| Crystal | Symmetry | Theory | Result |
|---|---|---|---|
| hexagonal HfAl | P-6m2, hexagonal | LAK | unit cell volume 40.05 Å³; number of atoms in the cell 2 |
| tetragonal Al4SnSiSe2 | I-4, tetragonal | DFT-LDA | volume of the unit cell 389.2 Å³; number of formula units Z 2; volume per atom 24.33 Å³ |
| Sc2Al | P63/mmc | GGA-PBEsol | cell volume V (Z = 2) 123.9 Å³; volume per atom 20.65 Å³ |
| trigonal AuInS2 | P3m1, trigonal | PET-MAD-S 1.6 (machine-learned potential) | unit-cell volume (Z = 1) 97.97 Å³; volume per atom 24.49 Å³ |
| orthorhombic SiS2 | Ibam, orthorhombic | LAK | volume of the conventional unit cell (12 atoms) 302.5 Å³ |
| trigonal V3B2S2 | P-3m1, trigonal | GGA-PBE | conventional cell volume 75.88 Å³; number of atoms in the cell 7; volume per atom 10.84 Å³ |
| rhombohedral Bi2Se3 | - | revPBE+D3(BJ) | unit-cell volume (hexagonal axes, Z = 3) 411.7 Å³ |
| Mg2FeRuO6 | R3 | r2SCAN+U | volume of the conventional unit cell (hexagonal axes) 311.7 Å³; number of formula units Z 3 |
| orthorhombic Ba4As2O | Aem2, orthorhombic | r2SCANh | cell volume V 925.7 Å³; number of atoms in the cell 28 |
| tetragonal CsGaSb4Si2Se12 | P-42c, tetragonal | r2SCAN+rVV10 | conventional cell volume (40 atoms) 1174 Å³ |
| trigonal MgCdSn4O6 | P3m1, trigonal | GGA-PBEsol | conventional cell volume 201.5 Å³; number of formula units Z 1; volume per atom 16.79 Å³ |
| trigonal Pb2Cr2Te5 | P-3m1, trigonal | rVV10 | cell volume V (Z = 1) 268.1 Å³ |
| tetragonal La4Zn2O | I4/mmm, tetragonal | HSE | cell volume V 380.6 Å³; number of atoms in the cell 14 |
| orthorhombic BaSrSn4O6 | Amm2, orthorhombic | HSE | unit cell volume (24 atoms) 476.3 Å³; volume per atom 19.85 Å³ |
| tetragonal ZrTiO4 | I-4m2, tetragonal | GGA-PBE | unit cell volume 158.2 Å³; number of atoms in the cell 12 |
| trigonal ZrTiS4 | P-3m1, trigonal | PBE+D3(BJ) | unit cell volume 119.3 Å³; number of formula units Z 1; volume per atom 19.88 Å³ |